First-principles data

| Compound | Space group | Functional | Result |
|---|---|---|---|
| CaAu5Al2 | Immm | DFT-r2SCAN | unit cell volume (Z = 2) 314.4 Å³ |
| CuAu<sub>5</sub>In<sub>2</sub> | Pbam | DFT-r2SCAN | unit cell volume (16 atoms) 285.8 Å³ |
| gallium(III) phosphate (GaPO<sub>4</sub>) | I-4 | BLYP | unit cell volume (Z = 2) 194.8 Å³ |
| Y2AlGe2 | Immm | DFT-r2SCAN | unit cell volume (10 atoms) 213.5 Å³; volume per atom 21.35 Å³ |